Simulation summary

Compound, Space group, Functional, Volume of the unit cell [Å³], Number of atoms in the cell
CsC6, P6/mmm, r²SCAN, 95.27, 7